Simulation summary

Compound	Space group	Functional	B0 [GPa]
ClI₃PbTl₂	Cm, No. 8	PBEsol	11